We ran r2SCAN+rVV10 on P63mc BeO(10-10) on R-3m RbHoS2(10-14) and found that its work of separation (WoS) is 1.07 J/m2, its shortest distance across the interface is 2.27 Å and its interface dipole is 0.948 eV. When HgAs<sub>2</sub> [Pna2<sub>1</sub>] (temperature: 600, bands: hse06, carriers: electrons, doping: 19) is calculated with strained cells' stresses (r2SCAN), the input longitudinal modulus for the AMSET calculation is 73 GPa. We ran r2SCAN+U+rVV10 on TlSrMnBr6 [P-3] and found that its mean Bader atomic volume of thallium is 27.0 Å3, its mean Bader atomic volume of strontium is 20.0 Å3, its mean Bader atomic volume of manganese is 12.6 Å3 and its mean Bader atomic volume of bromine is 38.8 Å3. When the InVO<sub>4</sub> (010)/trigonal La<sub>2</sub>O<sub>3</sub> (0001) heterojunction is calculated with r2SCAN+rVV10 with HSE06 band edges, the valence band step from La<sub>2</sub>O<sub>3</sub> to InVO<sub>4</sub> is -1.07 eV and the conduction band step from La<sub>2</sub>O<sub>3</sub> to InVO<sub>4</sub> is -1.69 eV. We ran HSE06 hybrid DFT on interstitial O (O<sub>i</sub>) in BaLa<sub>2</sub>PtO<sub>5</sub> [P4/mbm] (remark: further charges may be stable) and found that its E(0/-) - E<sub>VBM</sub> is 1.22 eV, its E<sub>CBM</sub> - E(0/-) is 2.45 eV, its E(-/2-) - E<sub>VBM</sub> is 2.27 eV and its E<sub>CBM</sub> - E(-/2-) is 1.40 eV. We ran r2SCAN meta-GGA on FePt<sub>5</sub> [P4/mmm] and found that its volume magnetization μ<sub>0M</sub> is 0.61 T and its spin polarisation P(E<sub>F</sub>) is -19 %. We ran r2SCAN meta-GGA on Pb<sub>2</sub>PtO<sub>6</sub> [Pnnm] and found that its linear pressure coefficient of E<sub>g</sub> is 31.6 meV/GPa, its computed volumetric deformation potential of the energy gap is -2.80 eV, its computed direct band gap deformation potential ∂E<sub>g</sub>,dir/∂ln V is -3.38 eV and its bulk modulus B is 88.6 GPa. We ran r2SCAN meta-GGA on Rh<sub>2</sub>Sb [Fm-3m] and found that its wavelength of the reflectance dip is 460 nm and its dip reflectance is 38 %. When InO(OH) [Pmn2<sub>1</sub>] is calculated with r2SCAN meta-GGA, the CBM effective mass is 0.27 m₀. When Rb2NaAsCl6 [I4/m] is calculated with r2SCAN+rVV10, the barycentre of the filled part of the Cl 3p band referenced to the valence band edge E<sub>v</sub> is -1.90 eV. When RbAtF2 [R-3m] is calculated with r2SCAN meta-GGA, the electron density-of-states effective mass is 0.88 m₀, the effective density of states in the conduction band at room temperature is 2.1e+19 cm^-3, the energy offset of the second conduction band from the first is 2.76 eV, the effective mass (holes) is 2.3 m₀, the hole DOS effective mass is 5.0 m₀ and the hole effective density of states (Nv) at room temperature is 2.8e+20 cm^-3. We ran r2SCAN meta-GGA on Pd<sub>2</sub>CuIn<sub>3</sub> [P4/mmm] and found that its CIELAB lightness is 84, its CIELAB a* is -1, its CIE b* is 6 and its CIE 1976 a,b chroma is 6.